With r2SCAN+D3, we obtain for triclinic (C₂H₅ON)(As₄O₆) (P1̄) (species: CO2, start: crystal) (remark: the crystal is unstable) an average E_des (full CO₂ desorption) of -0.20 eV per molecule.